Compound, Space group, Case, Functional, Lattice strain Δd/d0 of the (0001) planes [%]
Janus SnSSe, P3m1, +2% biaxial strain in the (0001) plane, PBE+D3(BJ), -2.137
AlB₂N₂P, P3m1, (0001) in-plane biaxial strain of +0.75%, r2SCAN, -0.196
α-germanium telluride, R3m, (0001) in-plane biaxial strain of +2%, r2SCAN, -2.002
SrGaSnH, P3m1, (0001) in-plane biaxial strain of +1.6%, PBEsol, -1.129
InAlO₃, R3m, (0001) in-plane biaxial strain of -0.5%, PBEsol, 0.407
wurtzite cadmium sulfide, P6₃mc, (0001) in-plane biaxial strain of +1.5%, PBEsol, -1.441
Li₄In₃GaSe₈, R3m, (0001) in-plane biaxial strain of +1%, PBE, -0.706
Ti2Ga, P63/mmc, -4.5% biaxial strain in the (0001) plane, PBEsol, 2.678
LaAuGe, P6₃mc, (0001) in-plane biaxial strain of -1.5%, r2SCAN, 2.143
rhombohedral sodium azide, -, (0001) in-plane biaxial strain of -0.8%, r2SCAN, 0.334
2H-aluminum nitride, -, (0001) in-plane biaxial strain of +2%, PBEsol, -1.261